DFT results

Within DFT (r2SCAN), cubic Ba2YPtO6 (space group No. 225) is found to have a max. NQR freq. (O) of 1.82 MHz.

Within DFT (r2SCAN), Ba2BiZnO6 (space group Fm-3m) is found to have a max. NQR freq. (O) of 2.49 MHz.